Computed values

| Crystal | Symmetry | System | Method | Surface energy [J/m²] |
|---|---|---|---|---|
| lanthanum platinum gold silicide (LaPtAuSi2) | No. 129 | (100) slab, 12.9 Å film | PET-OMat-S (machine-learned potential) | 1.14 |
| strontium palladium indium silicide (SrPd2InSi) | No. 129 | (100) slab, 6.5 Å film | r²SCAN | 0.91 |
| Ba4MnGa2S6F4(001) surface | No. 64 | terminated by a half-occupied layer of F over Ga | r²SCAN | 0.53 |
| Rh-Al compound Rh2Al9 | No. 14 | (010) slab, terminated by Al over Al | r²SCAN | 1.52 |
| AlTi2AsO8(111) surface | No. 21 | - | r²SCAN | 0.94 |
| pyrite-type platinum diantimonide(100) surface | - | - | r²SCAN | 0.84 |
| zirconium titanium chromium germanide (ZrTi2Cr3Ge3) | No. 38 | (102) slab | r²SCAN | 1.77 |
| Li4Mn2Si3O10(001) surface | No. 15 | - | r2SCAN+U | 0.51 |
| Hf6Sn2O | P4/mnc | (201) surface | r²SCAN | 1.52 |
| MoN | Pm-3m | (110) surface, ending in half a plane of Mo2N2 over MoN | r²SCAN | 1.92 |
| HgZn2AsI3 | Pmm2 | (100) surface, another cut | r2SCAN+rVV10 | 0.30 |
| BaSi6ON8(110) surface | No. 44 | terminated by a half-occupied layer of Ba over N | r²SCAN | 1.89 |